When TiSi5O12 [P2, monoclinic] is calculated with r2SCAN, the net magnetic moment is 0.00 μB/formula unit. We ran r2SCAN+U on Ni13RuO14 [R-3, rhombohedral] and found that its net magnetic moment is 2.00 μB/formula unit. We ran optB86b-vdW on TiGeO3 [R-3] and found that its net magnetic moment is 0.00 μB/formula unit. We ran PBE on Lu(OH)F2 [Pnma] and found that its net magnetic moment is 0.00 μB/formula unit. We ran r2SCAN+rVV10 on orthorhombic OsB2 [Pmmn, orthorhombic] and found that its net magnetic moment is 0.00 μB/formula unit. When LiCl·6H2O [Fmm2] is calculated with r2SCAN+D3, the net magnetic moment is 0.00 μB/formula unit. When D03 Fe3Ga is calculated with LDA, the net magnetic moment is 5.52 μB/formula unit. When TlTbTe4 [P4/nbm] is calculated with r2SCAN (remark: 4f moments left out), the net magnetic moment is 0.00 μB/formula unit. When Ni(CN)2 [Cmcm] is calculated with r2SCAN+rVV10, the net magnetic moment is 0.00 μB/formula unit. We ran OFR2 on C14 TiCr2 [P6_3/mmc, hexagonal] and found that its net magnetic moment is 0.00 μB/formula unit. When La3GaTe2 [Fddd, orthorhombic] is calculated with r2SCAN+rVV10, the net magnetic moment is 0.00 μB/formula unit. When SrBiFeTiO6 [R3, rhombohedral] is calculated with MS2 (remark: not the ground state), the net magnetic moment is 1.0 μB/formula unit. When Ti4Nb4Mo4CoCu3 [P-43m, cubic] is calculated with r2SCAN (remark: another spin order may be lower), the net magnetic moment is 1.47 μB/formula unit. When CsCl-type NaF is calculated with HSE06, the net magnetic moment is 0.00 μB/formula unit. We ran r2SCAN on FeNi7Rh2 [P-1] and found that its net magnetic moment is 9.9 μB/formula unit. We ran r2SCAN on ZrNiSn [P6_3/mmc, hexagonal] and found that its net magnetic moment is 0.00 μB/formula unit.